Simulation summary

PBEsol run on HfNiSi [F-43m] finished: bulk modulus = 168 GPa